DFT results

Formula	Space group	Case	Functional	Remark	Result
K3SbSe4	R3c	at 300 K	r2SCAN+rVV10	-	lattice thermal conductivity 0.34 W/(m·K); lattice thermal conductivity without isotope scattering 0.34 W/(m·K); κ_lat (grain size 100 nm) 0.33 W/(m·K); phonon thermal diffusivity D_ph 0.27 mm²/s; C_V 1.27 MJ/(m³ K); specific-heat-weighted anharmonic phonon linewidth in percent of frequency 6.6
NdCd(110) (Pm-3m) on top of Na2PtO2(001) (Immm)	-	-	r2SCAN+rVV10	-	shortest nearest-neighbour distance across the interface 2.42 Å; dipole potential step across the interface 2.58 eV
Li4BiCuO6	C2	-	DFT-r2SCAN	-	theoretical E_g 1.47 eV
tetragonal Ca2ZnN2	I4/mmm	Li_Zn center, growth conditions most conducive to defect formation	r2SCAN with HSE06 band edges	-	formation energy (E_F = E_g/2) 0.92 eV
tetragonal SrPt2GaAl	I-4m2	-	DFT-r2SCAN	-	C11 132 GPa; C12 74.0 GPa; C13 87.1 GPa; C33 137 GPa; C44 39.7 GPa; C66 21.5 GPa
monoclinic PdSeO4	C2/c	at T = 300 K	DFT-r2SCAN	-	median group velocity of heat-carrying phonons along the direction of highest thermal conductivity 2.3 km s⁻¹; median lifetime of the phonons responsible for heat conduction along the easiest heat-flow direction 13 ps
monoclinic BaPd2S4	P21/m	+1.6% equibiaxial strain in (001)	DFT-PBEsol	-	average electron effective mass 1.17 m₀
monoclinic Lu4B3C4	P2/m	-	rVV10	-	density of states N(E) averaged over approximately E_F ± 0.4 eV 0.221 states/eV per atom
cadmoselite (CdSe)	-	-1.5% equibiaxial strain in (0001)	Stillinger-Weber (force field)	-	strain energy per atom 4.552 meV per atom; average in-plane stress (tensile positive) -1.786 GPa
C8H16CuN8Ni	P-1	-	r2SCAN+rVV10	-	magnetization 0.037 T
orthorhombic Ca5IrAu2	Pbam	-	DFT-r2SCAN	-	shortest Ca–Ir distance 2.77 Å; shortest Ca–Au distance 3.08 Å
CsPbCuF6	Imma	-	DFT-r2SCAN	-	E(VB) − E(VB−1) in the spin channel of the valence-band maximum 0.00 eV
orthorhombic La2Ni9Al	Cmmm	-	DFT-r2SCAN	-	PDOS(E_F) of lanthanum 5d orbitals per eV per atom of La 0.33; PDOS(E_F) of lanthanum 4f orbitals per eV per atom of La 0.046; PDOS(E_F) of nickel 3d orbitals per eV per atom of Ni 0.70; PDOS(E_F) of aluminum 3p orbitals per eV per atom of Al 0.33
hexagonal ZrS2	P63mc	electron carriers	HSE06 with spin–orbit coupling	-	Seebeck coefficient at 300 K and a carrier concentration of 1e+18 cm⁻³ -658 uV/K; Seebeck coefficient at 300 K and a carrier concentration of 1e+19 cm⁻³ -460 uV/K; Seebeck coefficient at 300 K and a carrier concentration of 1e+20 cm⁻³ -267 uV/K; Seebeck coefficient at 300 K and a carrier concentration of 1e+21 cm⁻³ -96 uV/K
keutschite (AgCu2AsS4)	-	Sr_Ag center	DFT-HSE06	-	ε(1+/0) − E_v 1.18 eV; E_c − ε(1+/0) 0.01 eV
orthorhombic Mg2GeSiN4	Pmn21	V_Si center	DFT-HSE06	further charges may be stable	ε(3-/4-) − E_v 3.64 eV; E_c − ε(3-/4-) 0.33 eV